| formula | space group | functional | computed min. direct gap [eV] | computed Eg (with SOC) [eV] |
|---|---|---|---|---|
| CmSI | R-3m, no. 166 | HSE06 hybrid DFT | 3.48 | 3.14 |